First-principles data

Sc5ZnAl4 (P4/mmm) / r2SCAN meta-GGA / ΔHf: -0.5 eV per atom
RePt (R-3m) / r2SCAN meta-GGA / ΔHf: 0.0 eV per atom
Rb2Ni2PtSe4 (Fmmm) / r2SCAN+rVV10 / Se 4p PDOS per atom integrated over occupied states: 4.6 / VBM-referenced center of mass of the occupied Se 4p partial DOS: -3.49 eV
MgGa3Sn (Pmmn) / r2SCAN meta-GGA / density of states at the Fermi level with spin-orbit coupling: 0.39 per eV per atom